A dilute Al solute in BaIrP (P213) was studied in r2SCAN (remark: it replaces P; with a chemical potential of -2.54 eV for the replaced atom), where its heat of solution ΔH_sol from the pure element equals -0.65 eV.
Within r2SCAN, dilute Ta replacing Ti in rocksalt TiN (remark: with a chemical potential of -2.86 eV for the replaced atom) is found to have a heat of solution ΔH_sol from the pure element of -1.21 eV.
Within r2SCAN, a dilute Ba solute in V5SiC2 (I4/mcm) (remark: it replaces V; with a chemical potential of -0.33 eV for the replaced atom) is found to have a heat of solution ΔH_sol from the pure element of 8.65 eV.
Within r2SCAN, a dilute Ge solute in η2-CuAl (remark: it replaces Al; with a chemical potential of -0.26 eV for the replaced atom) is found to have a heat of solution ΔH_sol from the pure element of 0.65 eV.
A dilute Ga solute in layered perovskite Sr2RuO4 was studied in r2SCAN (remark: it replaces Ru; with a chemical potential of -0.86 eV for the replaced atom), where its heat of solution ΔH_sol from the pure element equals -3.47 eV.
Within r2SCAN, a dilute Al solute in La9Ru4In5 (I4/mmm) (remark: it replaces In; with a chemical potential of -0.9 eV for the replaced atom) is found to have a heat of solution ΔH_sol from the pure element of -0.73 eV.
A dilute Si solute in MnAl12 (Im-3) was studied in r2SCAN (remark: it replaces Al; with a chemical potential of 0.0 eV for the replaced atom), where its heat of solution ΔH_sol from the pure element equals 0.32 eV.
Dilute O replacing N in antiperovskite Mn3SnN (Pm-3m) was studied in r2SCAN (remark: with a chemical potential of -1.43 eV for the replaced atom), where its heat of solution ΔH_sol from the pure element equals -2.68 eV.